formula  symmetry  case  theory  κ_L along the highest-κ direction at room temperature (r2SCAN, BTE) [W/m-K]  direction-averaged phonon thermal conductivity of the isotopically pure crystal at room temperature from the Boltzmann transport equation with r2SCAN [W/m-K]  four-phonon contribution to the total scattering rate of heat-carrying phonons at room temperature (BTE, r2SCAN) [%]  phonon mean-free-path at a normalised accumulated thermal conductivity of 0.5 at room temperature (Peierls–Boltzmann equation, r²SCAN) [nm]  r2SCAN-BTE κ_l ∥ a at room temperature [W/m-K]  lattice contribution to the thermal conductivity along b at room temperature (Boltzmann transport, r2SCAN meta-GGA) [W/m-K]
AlCd2AgS4  Pmn2_1  temperature: 300  r2SCAN+rVV10  1.78  1.63  26.5  59.7  1.78  1.48